According to DFT-r2SCAN, Mg2SbS (R-3m) has an interband ε2 (0.5 eV) of 0.04, an interband ε2 (0.75 eV) of 0.13, an interband ε2 (1 eV) of 0.21, an interband ε2 (1.25 eV) of 3.0, an interband ε2 (1.5 eV) of 8.5 and an interband ε2 (2 eV) of 4.2.
According to DFT-r2SCAN, Y3Ag2Ga4 (C2/m) has an interband ε2 (3 eV) of 12 and an interband ε2 (5 eV) of 8.9.
At the DFT-r2SCAN level, La2Ni3AlSi4 (P-4m2) shows an interband ε2 (0.5 eV) of 44, an interband ε2 (0.75 eV) of 26, an interband ε2 (1 eV) of 22, an interband ε2 (1.25 eV) of 18, an interband ε2 (1.5 eV) of 18 and an interband ε2 (2 eV) of 16.
At the DFT-r2SCAN level, La2RhAu (R-3m) shows an interband ε2 (3 eV) of 13 and an interband ε2 (5 eV) of 6.8.
At the DFT-r2SCAN level, YNi4P2 (R-3m) shows an interband ε2 (0.5 eV) of 62, an interband ε2 (0.75 eV) of 41, an interband ε2 (1 eV) of 29, an interband ε2 (1.25 eV) of 16, an interband ε2 (1.5 eV) of 14 and an interband ε2 (2 eV) of 12.
According to DFT-r2SCAN, BiPd2O4 (I41/a) has an interband ε2 (0.5 eV) of 17, an interband ε2 (0.75 eV) of 4.6, an interband ε2 (1 eV) of 4.5, an interband ε2 (1.25 eV) of 5.7, an interband ε2 (1.5 eV) of 6.1 and an interband ε2 (2 eV) of 5.7.
At the DFT-r2SCAN level, Hf2TiN (Immm) shows an interband ε2 (3 eV) of 13 and an interband ε2 (5 eV) of 6.5.
According to DFT-r2SCAN, ScMg2Au (F-43m) has an interband ε2 (3 eV) of 14 and an interband ε2 (5 eV) of 8.7.